rutile tungsten dioxide (space group P42/mnm) by DFT-LDA => cell volume (6 atoms) 64.86 Å³
B1 lead telluride by DFT (PBEsol) => cell volume 267.4 Å³, number of formula units Z 4
α-cristobalite germania (space group P41212) by DFT-LDA => cell volume 163.7 Å³, number of atoms in the cell 12, volume per atom 13.64 Å³
AlBi2YSr4O12 (space group P-1) by r2SCAN+rVV10 => cell volume (20 atoms) 272.2 Å³, volume per atom 13.61 Å³
Sn4Ag2Co (space group C2/m) by optB88-vdW => cell volume (14 atoms) 311.5 Å³
HfTaTi2Si4 (space group Pmm2) by DFT (PBE) => cell volume (Z = 1) 126.7 Å³
HgCd2S3 (space group P63mc) by Stillinger-Weber (force field) => cell volume (12 atoms) 299.2 Å³
LiB6C (space group Amm2) by r2SCAN meta-GGA => cell volume (32 atoms) 237.8 Å³